Hf4GaSi (P4/mcc, No. 124) by PBEsol with the coupling to phonons => γ 13.50 mJ/(mol K²)
D022 NbAl3 (I4/mmm) by PBEsol with the coupling to phonons => γ 1.73 mJ/(mol K²)